First-principles data

Compound, Space group, Case, Theory, Remark, Result
Mg4RhCu, No. 97, under +2.25% shear between [110] and [001], OFR2, -, DOS within ~0.2 eV of EF 0.244 states/eV per atom
Ti3VNi4, No. 123, -, GGA-PBEsol, -, DOS within ~0.2 eV of EF 1.350 states/eV per atom
V5CrFe4, No. 123, -, r²SCAN, doubtful, DOS within ~0.2 eV of EF 0.622 states/eV per atom; spin polarisation of the electronic states near the Fermi level 18.57 %; Hill-averaged shear modulus GH 97.34 GPa; E_VRH 226.1 GPa; single-crystal elastic constant C11 250.1 GPa; single-crystal elastic constant C12 41.69 GPa
yttrium hypocarbide electride, -, -, mBEEF, -, DOS within ~0.2 eV of EF 0.697 states/eV per atom; Fermi velocity averaged over the Fermi surface 2.129 10⁵ m/s